Formula & Space group & Functional & Remark & Result \\
\hline
amorphous Ta60Si40 & - & r2SCAN & a learned potential made the glass & phonon entropy S$_{ph}$ (T = 300 K) 3.74 k_B per atom; zero point energy E$_{ZP}$ 38.6 meV atom⁻¹ \\
Sc10RuZn3 & P63/mmc & r2SCAN & - & energy above hull (E$_{hull}$) 3 meV atom⁻¹; E$_{coh}$ per atom 3.94 eV per atom; D(E$_F$) 0.71 per eV per atom; γ$_{band}$ 23.2 mJ/(mol K²); ρ 4.20 g/cc \\
Y$_6$Al$_2$Sn & Immm, #71 & r2SCAN & - & energy above hull (E$_{hull}$) 44 meV atom⁻¹; E$_{coh}$ per atom 4.34 eV per atom; D(E$_F$) 0.67 per eV per atom; γ$_{band}$ 14.31 mJ/(mol K²); ρ 4.59 g/cc; formation energy per atom including spin-orbit coupling -0.437 eV per atom \\
La$_6$Pd$_2$Au & Immm, #71 & r2SCAN & - & energy above hull (E$_{hull}$) 45 meV atom⁻¹; E$_{coh}$ per atom 4.47 eV per atom; D(E$_F$) 0.93 per eV per atom; γ$_{band}$ 19.62 mJ/(mol K²); ρ 7.65 g/cc; formation energy per atom including spin-orbit coupling -0.560 eV per atom \\
Co$_2$Ni$_3$ & I4/mmm, #139 & PBEsol+DMFT & - & Sommerfeld constant 104.30 mJ/(mol K²) \\
Y5Zr & Cm & r2SCAN & - & energy above hull (E$_{hull}$) 69 meV atom⁻¹; E$_{coh}$ per atom 4.31 eV per atom; D(E$_F$) 0.88 per eV per atom; γ$_{band}$ 12.48 mJ/(mol K²); ρ 4.71 g/cc \\
Ni$_2$TeSe$_3$ & C2/m, #12 & PBEsol+DMFT & - & Sommerfeld constant 8.118 mJ/(mol K²) \\
Pt$_3$In$_2$ in which Au and Zn respectively replace 1 of 12 Pt and 2 of 8 In atoms & - & r2SCAN & - & volume change on formation from the elements -1.42 %; Δ$_f$H -0.517 eV/atom; energy relative to the lowest-energy decomposition products 0.046 eV/atom \\